DFT results

crystal & space group & case & method & result \\
\hline
Ni13 V2 & P$\bar{1}$ & - & r²SCAN & net magnetization 0.31 Bohr magnetons per atom \\
Mg3 Ru2 & P4$_1$32 & (100) face, Mg-terminated, with Ru beneath & r²SCAN & tensile surface stress τ averaged over in-plane directions 1.2 N/m \\